{"formula": "ordered BeTe0.6Se0.4", "sg": "I-4m2", "xc": "r2SCAN", "remark": "signs depend on the cell's orientation", "second-harmonic coefficient (d31) [pm/V]": -5.33}
{"formula": "intermetallic CrRu3", "sg": "Imm2", "xc": "r2SCAN", "mean spins with what they induce (Cr) [μB]": 1.58}
{"formula": "intermetallic Ni5Pt3", "sg": "P4/mmm", "case": "(110) surface", "xc": "r2SCAN", "surface energy [J/m2]": 2.18}
{"formula": "KGdGeSe4", "sg": "P21", "xc": "r²SCAN+rVV10", "band centre from the valence band top (filled shells, Ge 4s) [eV]": -9.41, "electrons per atom (filled shells, Ge 4p)": 2.3, "electrons per atom (filled shells, Se 4p)": 4.6, "band centre from the valence band top (filled shells, Se 4p) [eV]": -1.85}
{"formula": "mercury phosphide HgP2", "sg": "P63/mmc", "xc": "r²SCAN+rVV10", "theoretical least direct gap with spin-orbit coupling [eV]": 0.45}
{"formula": "MgVO3", "sg": "P-1", "xc": "HSE06, on the structure from r²SCAN+U, of the electrons alone, at long wavelengths", "refractive index": 2.103, "birefringence": 0.317}
{"formula": "ZB indium arsenide", "experimental value": "a = 6.058 Å (cubic)", "xc": "r2SCAN", "lattice constant a [Å]": 6.110}
{"formula": "Ca2MgZn", "sg": "P4/mmm", "xc": "r2SCAN", "plasma frequency [eV]": 5.58, "rms Fermi velocity [×10⁵ m/s]": 6.92, "resistivity times mean free path [×10⁻¹⁶ Ω m²]": 11.6, "lowest plasma frequency [eV]": 5.24, "highest plasma frequency [eV]": 5.74, "resistivity times mean free path along best axis [×10⁻¹⁶ Ω m²]": 11.3}
{"formula": "NiAs2", "sg": "C2/c", "xc": "TASK", "hole mass (harmonic mean over directions) [m_e]": 0.806}
{"formula": "NiBr2 bilayer", "xc": "r²SCAN+rVV10", "remark": "this method failed a lab check: normal stiffness", "normal stiffness [GPa/nm]": 47.0}
{"formula": "C5H6NO3P", "sg": "Pna21", "xc": "r²SCAN+rVV10", "distance to the next valence band [eV]": 0.00}
{"formula": "K3Na2LiTeO6", "sg": "Cc", "xc": "r2SCAN", "remark": "signs depend on the cell's orientation", "ions' part of the Pockels coefficient (r53) [pm/V]": -0.77, "ions' part of the Pockels coefficient (r11) [pm/V]": -0.41, "ions' part of the Pockels coefficient (r31) [pm/V]": -0.39, "ions' part of the Pockels coefficient (r51) [pm/V]": 0.34, "ions' part of the Pockels coefficient (r42) [pm/V]": 0.36, "ions' part of the Pockels coefficient (r21) [pm/V]": -0.13}